Computed values

formula & symmetry & functional & result \\
\hline
In2Ga3As5 & C2 & PBE+D3 & unit cell volume 517.5 Å³; number of formula units Z 2 \\
Sn$_{3}$NiCu$_{2}$ & Cmmm & BEEF-vdW & cell volume 232.9 Å³; number of formula units Z 2 \\